* ZnAlON in Pca21, electrons: HSE06 + spin-orbit coupling S at carrier concentration 1e+18 cm⁻³ and T = 600 K -426 uV/K, S at carrier concentration 1e+19 cm⁻³ and T = 600 K -234 uV/K, S at carrier concentration 1e+20 cm⁻³ and T = 600 K -82 uV/K
* LiSr2Si3 in Fddd, free carriers (electrons): r2SCAN + spin-orbit coupling (remark: The undoped crystal's own electrons and holes change the coefficient by 10 μV/K or more up to 10²⁰ per cm³ at 300 K, up to 10²⁰ at 600 K and up to 10²¹ at 900 K, and the second set's often at heavier doping and lower temperature too. Those values, of which some even have their sign reversed, hang on the gap, and on giving electrons and holes the same relaxation time. r2SCAN usually makes a gap too narrow. HSE06 gives these bands no gap) S at carrier concentration 1e+18 cm⁻³ and T = 600 K -22 uV/K, S at carrier concentration 1e+19 cm⁻³ and T = 600 K -27 uV/K, S at carrier concentration 1e+20 cm⁻³ and T = 600 K -79 uV/K, S at carrier concentration 1e+21 cm⁻³ and T = 600 K -117 uV/K